DFT results

CuIn3P2Se2 [P-4m2, No. 115]; DFT (r2SCAN); unit cell volume (8 atoms): 201.3 Å³; volume per atom: 25.17 Å³